Calculated properties

| compound | space group | case | functional | remark | result |
|---|---|---|---|---|---|
| SrLaNi8B2 | P6/mmm | interstitial Ga | r2SCAN meta-GGA | - | net cell magnetic moment change ΔM for one added Ga atom 0.00 Bohr magnetons |
| MnNb2 | P42/mnm | - | r2SCAN meta-GGA | - | maximum atomic magnetic moment μ_max 3.18 Bohr magnetons; volume magnetization μ0M 0.12 T; Fermi-level spin polarization magnitude 22 %; magnetic energy difference ΔE = E_other − EFM (lowest-energy other order) -56 meV per magnetic atom |
| IrGa2Cu3O6 | C2/m | - | r2SCAN meta-GGA | - | V/N 11.3 Å³ per atom |
| CdAt2 | - | neutral V(At) center in a sheet, At-rich environment, 36 atoms per supercell | TPSS | doubtful: it includes the strain energy of another functional's geometry | defect formation enthalpy ΔHf 2.21 eV |
| Cu3Ge | P63/mmc | neutral Ge vacancy, 24-atom cell, Cu-rich | optPBE-vdW | - | defect formation enthalpy ΔHf 0.99 eV |
| YSi3 | Pm-3m | - | r2SCAN meta-GGA | - | elastic constant C33 133.3 GPa; elastic constant C44 65.63 GPa; ν (Hill average) 0.253; longitudinal wave speed cL in a polycrystal 6.121 km/s; isotropic aggregate VS 3.522 km/s; Debye temperature from elastic constants 446.8 K |
| C20H10Br2O5 | Cc | - | r2SCAN+rVV10 | - | average Bader volume of C 10.3 Å^3; average Bader volume of H 6.2 Å^3; average Bader volume of O 14.9 Å^3; average Bader volume of Br 35.4 Å^3 |
| amorphous Ge46Si15Se34Te5 | - | - | r2SCAN+rVV10 | a learned potential made the glass | harmonic specific heat at 100 K 0.219 kJ/(kg K); harmonic specific heat at 150 K 0.270 kJ/(kg K); harmonic specific heat at 200 K 0.299 kJ/(kg K); harmonic specific heat at 250 K 0.315 kJ/(kg K); harmonic specific heat at 300 K 0.325 kJ/(kg K); harmonic specific heat at 400 K 0.336 kJ/(kg K) |
| ZnPt5As | P4/mmm | - | r2SCAN meta-GGA | - | ρ 16.89 g/cm^3; ΔE vs. competing phases -3 meV atom⁻¹; crystal binding energy relative to isolated atoms 5.03 eV/atom; total DOS at the Fermi energy 0.46 per eV per atom |
| NiFe3Zr8 | P422 | - | GGA-PBEsol | - | lowest Γ-point phonon frequency excluding acoustic modes (imaginary reported as negative) 57.69 cm⁻¹ |
| ZnAlON | Pca21 | - | r2SCAN meta-GGA | - | bulk elastic modulus 177 GPa |
| C20H13Br2N | P-1 | - | CAM-B3LYP | - | calculated bandgap 6.47 eV |
| ScNi2BiO6 | R3 | - | r2SCAN+U | - | number of electrons in occupied 6s states per Bi atom 1.0; band center ε_6s − E_VBM of occupied Bi states -9.25 eV; number of electrons in occupied 6p states per Bi atom 1.1; band center ε_6p − E_VBM of occupied Bi states -4.61 eV; number of electrons in occupied 3d states per Ni atom 8.2; band center ε_3d − E_VBM of occupied Ni states -2.48 eV |
| Y3Ge7 | Cmmm | - | r2SCAN meta-GGA | - | V/N 20.7 Å³ per atom |
| wurtzite LaN | P63mc | - | r2SCAN meta-GGA | - | DOS effective mass md* of the conduction band 0.44 m_e; effective density of states for electrons at T = 300 K 7.3e+18 per cm³; ΔE to next CB 1.45 eV; mh 1.5 m_e; density of states effective mass of holes 2.7 m_e; effective density of states for holes at T = 300 K 1.1e+20 per cm³ |
| Hf2MgO5 | Cmcm | Li(Mg) center, Δμ at the growth limit of lowest defect ΔHf | r2SCAN with HSE06 band edges | - | defect formation energy at the valence band maximum (q = +2) 0.08 eV; defect formation energy at the valence band maximum (q = 0) 1.58 eV; defect formation energy at the valence band maximum (q = -1) 3.06 eV |
| TiFr2As2 | Ibam | - | r2SCAN+rVV10 | - | nearest-neighbour Ti–As distance 2.48 Å; nearest-neighbour Fr–As distance 3.75 Å |
| V2SiO4 | Pnma | - | r2SCAN+DMFT at 600 K, paramagnetic | - | maximum instantaneous local moment along a single axis (DMFT) 3.01 Bohr magnetons; maximum single-axis long-lived local moment of the paramagnetic phase from DMFT 2.95 Bohr magnetons; paramagnetic bandgap Eg calculated with DMFT 3.5 eV |
| ZnCd4SeTe4 | R3m | - | GGA-PBEsol | - | lowest Γ-point phonon frequency excluding acoustic modes (imaginary reported as negative) 21.62 cm⁻¹; average κL at 300 K 4.391 W/(m·K); lattice thermal conductivity perpendicular to the c axis at 300 K 4.500 W/(m·K); isotropic average of the lattice thermal conductivity tensor at 300 K in the absence of isotopic disorder 4.463 W/(m·K) |
| SnZnIrCa | Cmc21 | recoil-free γ-ray resonance absorption by iridium-193 | r2SCAN meta-GGA | - | iridium isomer shift referenced to metallic iridium 0.35 mm/s |
| Al2PdY3 | P4/mmm | - | r2SCAN meta-GGA | - | CIELAB lightness L* 80; redness (a*) -1; color parameter b* 4; chroma C* 4 |
| Ag3SF | R3 | - | r2SCAN meta-GGA | signs depend on the cell's orientation | d11 -17.5 pC/N; d14 27.2 pC/N; d15 -25.4 pC/N; d22 -5.9 pC/N; d31 -22.2 pC/N; d33 28.0 pC/N |
| Ba8Sb5S | I-4 | - | r2SCAN+rVV10 | - | bulk elastic modulus 30 GPa |
| Y2Hf2Sn2N | I4/mmm | - | r2SCAN meta-GGA | - | stiffness matrix element C11 193 GPa; stiffness matrix element C12 83.4 GPa; stiffness matrix element C13 55.7 GPa; stiffness matrix element C33 169 GPa; stiffness matrix element C44 38.4 GPa; stiffness matrix element C66 79.2 GPa |